[r²SCAN+rVV10 with HSE06 band edges] orthorhombic MgHg2Se3 (magnesium mercury selenide) (space group Imm2), N_Se, site 2b at 0 0.5 0.27, in the growth that favours it most (remark: further charges may be stable): midgap formation energy = 3.38 eV
[r²SCAN with HSE06 band edges] Li5TlO4 (space group P42/nmc), Mg on Tl's site, in the growth that favours it most: midgap formation energy = 1.41 eV
[r²SCAN with HSE06 band edges] thoreaulite (Ta2SnO6), H_i, in the growth that favours it most: midgap formation energy = 1.18 eV
[r²SCAN with HSE06 band edges] MgAgAs-type SnAuSc, V_Sn, in the growth that favours it most: midgap formation energy = 2.87 eV
[r²SCAN+rVV10 with HSE06 band edges] triclinic CdCON2H4Cl2 (space group P-1), O_N, site 2i at 0.23 0.84 0.42, in equilibrium with the phases into which the crystal would decompose: midgap formation energy = 1.13 eV
[r²SCAN with HSE06 band edges] tetragonal BiAl2S4 (bismuth aluminum sulfide) (space group P4/nnc), Se_S, in the growth that favours it most (remark: further charges may be stable): midgap formation energy = 0.02 eV
[r²SCAN+rVV10 with HSE06 band edges] monoclinic Na3NdSc2Te6 (sodium neodymium scandium telluride) (space group C2/m), Zr_Sc, in the growth that favours it most: midgap formation energy = -0.08 eV
[r²SCAN+rVV10 with HSE06 band edges] tetragonal CdCuAgSiTe4 (space group I-4), N_Te, in the growth that favours it most: midgap formation energy = 3.31 eV
[r²SCAN with HSE06 band edges] c-silicon, Mn_i, in the growth that favours it most: midgap formation energy = 2.07 eV
[r²SCAN+rVV10 with HSE06 band edges] CdSbP (space group C2), Ge on P's site, in the growth that favours it most: midgap formation energy = 0.73 eV
[r²SCAN+rVV10 with HSE06 band edges] tetragonal RbNaS (rubidium sodium sulfide) (space group P4/nmm), Mg_Na, in the growth that favours it most (remark: further charges may be stable): midgap formation energy = -0.73 eV
[r²SCAN+rVV10 with HSE06 band edges] orthorhombic CsTmZnSe3 (cesium thulium zinc selenide) (space group Cmcm), Mg_Tm, in the growth that favours it most (remark: further charges may be stable): midgap formation energy = -0.38 eV
[r²SCAN with HSE06 band edges] orthorhombic ordered In0.5Al0.5N (space group Pmc21), V_N, site 2a at 0 0.19 0.59, in equilibrium with the phases into which the crystal would decompose (remark: further charges may be stable): midgap formation energy = 1.80 eV
[r²SCAN+rVV10 with HSE06 band edges] orthorhombic GaTeCl (space group Pnnm), N_Te, in the growth that favours it most (remark: further charges may be stable): midgap formation energy = 1.79 eV
[r²SCAN with HSE06 band edges] tetragonal magnesium orthotitanate, Ti_Mg, site 4a at 0 0.25 0, in the growth that favours it most: midgap formation energy = -2.63 eV
[r²SCAN with HSE06 band edges] orthorhombic ordered Ga0.25Al0.75N (space group Pmn21), N_i, in the growth that favours it most (remark: further charges may be stable): midgap formation energy = 5.80 eV
[r²SCAN+rVV10 with HSE06 band edges] Cd3ZnTe4 (space group I-42m), Ce on Cd's site, site 2a at 0 0 0, in the growth that favours it most (remark: further charges may be stable): midgap formation energy = 1.39 eV
[r²SCAN with HSE06 band edges] rhombohedral ordered Ga0.25Al1.75O3 (space group R-3), Al_Ga, in the growth that favours it most (remark: further charges may be stable; Its formation energy is below zero at every Fermi level, so either the crystal takes up this defect in bulk, or a competing phase that would limit it isn't listed): midgap formation energy = -0.22 eV
[r²SCAN with HSE06 band edges] monoclinic BaHfP2O8 (space group C2/m), K_Ba, in the growth that favours it most (remark: further charges may be stable): midgap formation energy = -0.21 eV
[r²SCAN with HSE06 band edges] orthorhombic LaOS (space group Cmce), V_O, in the growth that favours it most: midgap formation energy = 2.17 eV
[r²SCAN+rVV10 with HSE06 band edges] orthorhombic AgLaSrSe2S (space group Cmcm), Li_Sr, in the growth that favours it most (remark: further charges may be stable): midgap formation energy = 0.58 eV
[r²SCAN with HSE06 band edges] Bi14Mo5O36 (space group C2), N on O's site, site 4c at 0.2 0.75 0.96, in the growth that favours it most: midgap formation energy = 2.54 eV
[r²SCAN+rVV10 with HSE06 band edges] alpha-germanium telluride (space group R3m), B_Ge, in the growth that favours it most: midgap formation energy = 2.22 eV
[r²SCAN with HSE06 band edges] B20 RuGe, Al_Ge, in the growth that favours it most: midgap formation energy = 0.17 eV
[r²SCAN with HSE06 band edges] ZnInGaO4 (space group Cmcm), O vacancy, site 8g at 0.24 0.51 0.25, in the growth that favours it most: midgap formation energy = 0.22 eV
[r²SCAN with HSE06 band edges] tetragonal Ga2MgGeN4 (space group I-42m), Ga_Mg, in the growth that favours it most: midgap formation energy = -0.04 eV
[r²SCAN with HSE06 band edges] tetragonal Zr3GeO8 (space group I-42m), O_i, in the growth that favours it most: midgap formation energy = 2.23 eV
[r²SCAN+rVV10 with HSE06 band edges] tetragonal ordered In0.75Al0.25Sb (space group I-42m), Sb_i, in the growth that favours it most: midgap formation energy = 2.62 eV
[r²SCAN+rVV10 with HSE06 band edges] tetragonal BaAl2Te4 (barium aluminum telluride) (space group P4/nbm), N_Te, in the growth that favours it most (remark: further charges may be stable): midgap formation energy = 3.15 eV
[r²SCAN with HSE06 band edges] 3C-silicon carbide, Si_i, in the growth that favours it most (remark: further charges may be stable): midgap formation energy = 6.76 eV
[r²SCAN with HSE06 band edges] monoclinic Bi2P4O13 (space group C2/c), V_O, site 8f at 0.11 0.49 0.39, in the growth that favours it most: midgap formation energy = 1.08 eV
[r²SCAN with HSE06 band edges] tetragonal BaPt2S3 (barium platinum sulfide) (space group P41212), La_Ba, in the growth that favours it most: midgap formation energy = 1.09 eV